First-principles data

Task: estimate the r2SCAN+rVV10 result for NbRuIrCo (Pmmm) (biaxial ε∥ = +1.6%, (001) plane).
Answer: volume 13.9 Å³/atom